Computed values

With r2SCAN, we obtain for Sc2Mg (I4/mmm) a 3d-projected local density of states at the Fermi level per eV per scandium atom of 0.57.
With r2SCAN, we obtain for rhombohedral Ba$_6$Pd$_2$AgAu (R3) a 5d-projected local density of states at the Fermi level per eV per barium atom of 0.53, a 4d-projected local density of states at the Fermi level per eV per palladium atom of 0.044, a 4d-projected local density of states at the Fermi level per eV per silver atom of 0.011 and a 5d-projected local density of states at the Fermi level per eV per gold atom of 0.015.